formula & space group & method & energy above hull [meV/atom] & cohesive energy [eV/atom] & density [g/cm³] \\
\hline
fergusonite LuNbO4 & C2/c & r²SCAN & 0.0 & 7.11 & 7.75 \\